Simulation summary

| Formula | Functional | Remark | Relative energy vs. the Pm-3m polymorph [meV per atom] |
|---|---|---|---|
| orthorhombic cesium lead bromide | DFT (r2SCAN) | doubtful: it includes the strain energy of another functional's geometry | -13.36 |